monoclinic GaScI4 (space group C2/m, no. 12) by r²SCAN+rVV10 shifted to the HSE06 gap -> refractive index at 589 nm for light polarized almost perpendicular to the bc plane 2.41, RI at 589 nm (along b) 2.90, refractive index at 589 nm at 3° to the c axis 3.58